Calculated properties

1. GeSb4Te4 (space group #164): r2SCAN+D4, with independent particles film's extinction coefficient k at 193 nm 1.40, film's refractive index n at 193 nm 1.20